First-principles data

| crystal | symmetry | functional | remark | result |
|---|---|---|---|---|
| Sr₂Cu₂ZnO₂Se₂ | I4/mmm, tetragonal | GGA-PBEsol | - | unit cell volume (Z = 2) 293.5 Å³ |
| GaAlAs2 | C2 | GGA-PBE | - | unit cell volume 570.8 Å³; number of formula units Z 6 |
| strontium carbide SrC₂ | C2/m, monoclinic | LDA | - | cell volume V 215.9 Å³; number of formula units Z 4 |
| Ge₂TeSe | Pm, monoclinic | r2SCANh | - | conventional cell volume (4 atoms) 111.8 Å³ |
| TlUTe₂Br | P2₁/m, monoclinic | r2SCAN+rVV10 | - | volume of the unit cell 371.3 Å³; number of atoms in the cell 10; volume per atom 37.13 Å³ |
| strontium iridium boride SrIr₂B₂ | Fddd, orthorhombic | GGA-PBE | - | unit-cell volume (40 atoms) 619.6 Å³; volume per atom 15.49 Å³ |
| bismuth indium telluride BiIn₃Te₆ | R3m, rhombohedral | r2SCAN+rVV10 | - | cell volume (hexagonal axes, 30 atoms) 961.1 Å³; volume per atom 32.04 Å³ |
| Ba₂CeSbO₆ | C2/m, monoclinic | r²SCAN | - | unit cell volume 318.4 Å³; number of atoms in the cell 20 |
| L12 NbRh₃ | - | MS1 | - | unit cell volume (Z = 1) 57.35 Å³ |
| titanium nitride TiN | - | r²SCAN | - | unit cell volume (Z = 4) 76.19 Å³ |
| Mn-Sn compound MnSn₂ | I4/mcm, tetragonal | rev-vdW-DF2 | - | unit cell volume 236.0 Å³; number of atoms in the cell 12; volume per atom 19.67 Å³ |
| lutetium tantalum oxide Lu₃TaO₇ | P1̄, triclinic | r²SCAN | - | cell volume V (Z = 2) 279.4 Å³ |
| BaSr3Br4I4 | I4mm | r²SCAN | - | unit cell volume 868.0 Å³; number of atoms in the cell 24 |
| MgTiIrPt | F-43m | r²SCAN | - | volume of the unit cell (16 atoms) 241.8 Å³ |
| PbLaO₂Br | I4mm, tetragonal | WC | - | conventional cell volume 212.1 Å³; number of formula units Z 2 |
| Ge₅Si₇ | P3m1, trigonal | GGA-PBEsol | - | cell volume (Z = 1) 254.3 Å³ |
| MgThI₄Br₂ | C2/m, monoclinic | r2SCAN+D3(BJ) | - | volume of the conventional unit cell (16 atoms) 649.6 Å³; volume per atom 40.60 Å³ |
| BaTiO(BO₃)F | P1, triclinic | r²SCAN | - | conventional cell volume (Z = 1) 108.9 Å³ |
| magnesium cadmium zinc telluride MgCdZnTe₃ | Imm2, orthorhombic | LDA | - | unit cell volume (Z = 2) 367.5 Å³ |
| beta-MoSi2 | P6222 | r²SCAN | - | cell volume (Z = 3) 119.7 Å³; volume per atom 13.30 Å³ |
| Gd₂GeWO₈ | I4̄, tetragonal | r²SCAN | - | unit-cell volume 296.4 Å³; number of formula units Z 2 |
| Mo-Ru compound MoRu₂ | C2/m, monoclinic | r²SCAN | - | unit cell volume (Z = 16) 681.1 Å³; volume per atom 14.19 Å³ |
| Cd₂P₃Cl | C2/c, monoclinic | r²SCAN | - | volume of the unit cell (Z = 4) 543.1 Å³ |
| cesium potassium cerium chloride CsK₂CeCl₆ | R3, rhombohedral | r²SCAN | - | unit cell volume (hexagonal axes) 1117 Å³; number of atoms in the cell 30 |
| TeO₂ | I4̄2d, tetragonal | optB86b-vdW | - | cell volume V 348.7 Å³; number of formula units Z 8 |
| zinc indium tin nitride ZnIn₂SnN₄ | I4̄, tetragonal | GGA-PBEsol | - | conventional cell volume 230.7 Å³; number of formula units Z 2 |
| WC-type ZrSe | - | PBEsol+SOC | - | conventional cell volume 38.91 Å³; number of formula units Z 1 |
| barium aluminum sulfide BaAl₂S₄ | I422, tetragonal | MACE-MPA-0 (machine-learned potential) | - | cell volume 364.6 Å³; number of atoms in the cell 14 |
| Mo3Au | Fm-3m | GGA-PBEsol | - | cell volume 252.8 Å³; number of formula units Z 4 |
| strontium titanium tin oxide Sr₂TiSnO₆ | P4/mmm, tetragonal | GGA-PBEsol | - | cell volume V 126.1 Å³; number of formula units Z 1 |
| nickel chromium oxide NiCr₂O₇ | Cmcm, orthorhombic | r2SCAN+U | - | cell volume (Z = 4) 633.6 Å³ |
| La-Pd-Ga compound La₂PdGa | Amm2, orthorhombic | SevenNet-l3i5 (machine-learned potential) | doubtful: it relaxed to a cell whose proportions differ from the given one's by over 8% | unit cell volume (8 atoms) 215.1 Å³ |